First-principles data

| Formula | Symmetry | Functional | Lightness (L*) | Colour parameter a* | CIELAB yellow-blue coordinate b* | CIELAB chroma C* |
|---|---|---|---|---|---|---|
| La4IrPd | P21/m | r²SCAN | 78 | 1 | 12 | 12 |
| rhombohedral InSe2Sn | R-3m | r2SCAN+rVV10 | 75 | 5 | -7 | 8 |
| tetragonal AuBa2Cu3Sb4 | P-4m2 | r²SCAN | 73 | -5 | -5 | 7 |
| hexagonal Au4KNa6 | P-6m2 | r²SCAN | 67 | 0.00 | -5 | 5 |
| tetragonal PtScSr | P4/nmm | r²SCAN | 76 | 6 | 16 | 17 |
| orthorhombic Ir4RhV | Cmmm | r²SCAN | 88 | 0.00 | -1 | 1 |
| hexagonal CaGaSi | P6_3/mmc | r²SCAN | 71 | -5 | -2 | 5 |
| Ba2PdIn3 | Cm | r²SCAN | 76 | 3 | 1 | 3 |